Calculated properties

| compound | space group | case | theory | result | expt. |
|---|---|---|---|---|---|
| BeCu2GeS4 | C2, monoclinic | - | r2SCAN+D3(BJ) | computed electronic band gap 1.4 eV | - |
| BiNiTaO6 | P42nm | at 600 K | r2SCAN+U | phonon thermal conductivity 4.0 W/mK; lattice thermal conductivity κ_pure of isotopically pure material 4.0 W/mK; κ_ph with boundary scattering for 100 nm grains 3.1 W/mK; lattice component of thermal diffusivity 1.2 mm²/s; isochoric heat capacity Cv 3.22 MJ/(m³ K); heat-capacity-weighted anharmonic linewidth (% of frequency) 4.2 | - |
| barium zinc indium germanide Ba3Zn2In2Ge4 | P-3m1, trigonal | - | DFT (r2SCAN) | principal component of the electric field gradient at the zinc site 10.3 ×10²¹ V/m²; Zn quadrupolar asymmetry parameter η_Q 0.00; magnitude of e²qQ/h at the Zn site 30.4 MHz; maximum zinc nuclear quadrupole resonance (NQR) frequency 9.11 MHz; principal component of the electric field gradient at the indium site 4.95 ×10²¹ V/m²; In quadrupolar asymmetry parameter η_Q 0.00 | - |
| BaSrGeO4 | P2_1/m, monoclinic | - | DFT (r2SCAN) | C46 -6.1 GPa | - |
| Mg2VBr6 | C2/m | - | r2SCAN+U+rVV10 | m*_e (∥ layers) 3.4 m0; electron density-of-states effective mass 10 m0; N_c at 300 K 8.5e+20 per cm³; gap to the next-higher conduction band in the same spin channel 0.01 eV; hole effective mass m_p* 13 m0; in-plane hole effective mass 9.2 m0 | - |
| barium gallium tantalum oxide Ba2GaTaO6 | Fm-3m, cubic | neutral V_Ga center, gallium-rich environment | DFT (r2SCAN) | formation energy before relaxation 11.38 eV; variation of the total magnetic moment 1 Bohr magnetons | - |
| barium tin nitride BaSnN2 | I-42d, tetragonal | - | DFT (r2SCAN) | conduction-band effective mass 0.34 m0 | - |
| stannite CuZn2GaS4 | - | conduction electrons | HSE06 + spin-orbit coupling | thermopower at 300 K for a doping level of 1e+18 cm⁻³ -290 μV K⁻¹; thermopower at 300 K for a doping level of 1e+19 cm⁻³ -118 μV K⁻¹; thermopower at 300 K for a doping level of 1e+20 cm⁻³ -31 μV K⁻¹ | - |
| lithium fluoride LiF | - | - | r2SCAN0 | heat of formation -3.2 eV per atom | formation enthalpy -147.45 kcal/mol (single crystal, 298.15 K) |
| CoSbP | P2_1/c, monoclinic | - | HSE06 + spin-orbit coupling | n_i at 300 K 8.3e+16 per cm³; n_i at 600 K 3.8e+18 per cm³; n_i at 900 K 2e+19 per cm³ | - |
| Hf2Ti2N3 | C2/m | - | DFT (r2SCAN) | G-modulus 138 GPa; E 345 GPa; Poisson ratio 0.25; ρ 9.78 g/cm3; bulk modulus under hydrostatic loading 231 GPa; universal elastic anisotropy (A_U) 0.31 | - |
| C11H18O3S2 | P2_1, monoclinic | - | r2SCAN+rVV10 | mean Bader effective charge Q_B of C 0.24 e; mean Bader effective charge Q_B of H 0.04 e; mean Bader effective charge Q_B of O -1.10 e; mean Bader effective charge Q_B of S -0.02 e | - |
| PtGe2 in contact with GaSb(001) | - | - | DFT (r2SCAN) | interface energy E_int 0.37 J m⁻² | - |
| Mn3RhN | Amm2 | - | DFT (r2SCAN) | total magnetic moment per atom 0.0 μ_B/atom | - |
| La5GaAl2 intermetallic | I4/mcm, tetragonal | neutral V_Ga center, 32-atom host supercell, chemical potentials taken from the elemental phases | DFT (PBEsol) | E_form 1.7 eV | - |
| Ba2NiRhGa6 intermetallic | R-3m, rhombohedral | - | DFT (r2SCAN) | compression modulus 74 GPa | - |
| Sc4PtZn2Ga | R-3m | - | DFT (r2SCAN) | G-modulus 51.4 GPa; E 131 GPa; Poisson ratio 0.28; ρ 6.57 g/cm3; bulk modulus under hydrostatic loading 98.1 GPa; universal elastic anisotropy (A_U) 1.1 | - |
| barium nickel fluoride Ba6Ni7F26 | Immm, orthorhombic | - | r2SCAN+U | ρ 5.33 g/cm3 | - |
| Nb2CuAl3 | R-3m | - | DFT (r2SCAN) | ρ 6.06 g/cm3; energy above the convex hull of competing phases -78 meV per atom; energy of cohesion 5.07 eV per atom; density of states at the Fermi level 0.10 per eV per atom | - |
| ScMg5Ag4 intermetallic | P4/mmm, tetragonal | - | DFT (r2SCAN) | μ_0M 0.033 T; P(E_F) 19 % | - |
| β-Yb2Si2O7 | - | evaluated at temperature T = 600 K | DFT (r2SCAN) | cutoff frequency for 50% of the phonon heat transport in 100 nm grains 71 cm-1; cutoff frequency for 90% of the phonon heat transport in 100 nm grains 404 cm-1 | - |
| Mg2Cd3Se4Te | Imm2 | - | AK13 | computed direct band gap 2.367 eV | - |
| yttrium scandium indium nitride YScInN3 | P3m1, trigonal | (10-10)-plane biaxial strain: -2.25% | DFT (r2SCAN) | lowest zone-centre optic mode frequency (negative when imaginary) 110.0 cm-1; orientation-averaged phonon thermal conductivity at 300 K 12.84 W/mK; κ_L (⊥ c, 300 K) 14.14 W/mK; lattice thermal conductivity in the c direction at 300 K 10.25 W/mK; directionally averaged lattice thermal conductivity at 300 K without isotope scattering 12.85 W/mK | - |
| Cmcm Sr3Sn2O7(100) on F-43m ZnSe(100) | - | - | r2SCAN+rVV10 | work of separation 1.02 J m⁻²; minimum distance across the interface d_min 1.93 Å; interfacial dipole energy -2.53 eV | - |